Computed values

We ran r2SCAN + spin-orbit coupling on holes in Bi2Pt2O7 (space group Fd-3m) (remark: The undoped crystal's own electrons and holes change the coefficient by 10 μV/K or more up to 10¹⁸ per cm³ at 600 K and up to 10¹⁹ at 900 K, and the second set's often at heavier doping and lower temperature too. Those values hang on the gap, and on giving electrons and holes the same relaxation time. r2SCAN usually makes a gap too narrow. HSE06 gives these bands a gap of 1.83 eV) and found that its maximum PF/τ at 300 K is 4.4 ×10¹⁰ W/(m K² s), its maximum PF/τ at 600 K is 12 ×10¹⁰ W/(m K² s) and its maximum PF/τ at 900 K is 22 ×10¹⁰ W/(m K² s).